Computed values

With r2SCAN+rVV10, we obtain for LiSbOS [Pca21] a calculated least direct gap with spin-orbit coupling of 1.63 eV.

Calculations on PtSe2Cl2 [C2/m] with r2SCAN+rVV10 yield a calculated least direct gap with spin-orbit coupling of 1.26 eV.

With r2SCAN+rVV10, we obtain for Cu2SiTe3 [Cc] a calculated least direct gap with spin-orbit coupling of 0.37 eV.